compound & symmetry & theory & result \\
\hline
Al2C3Ta & P-3m1, trigonal & PET-OMat-S (machine-learned potential) & cell volume V 62.26 Å³; number of atoms in the cell 6; volume per atom 10.38 Å³ \\
AsBi & R3m, rhombohedral & r²SCAN+rVV10 & cell volume V (hexagonal axes) 167.2 Å³; number of formula units Z 3 \\
Mg2TiO4 & P-3m1 & rigid-ion Morse (force field) & cell volume V (Z = 2) 165.1 Å³ \\
Cl5Cs2In & P4/mmm, tetragonal & LDA & cell volume V (Z = 1) 256.6 Å³ \\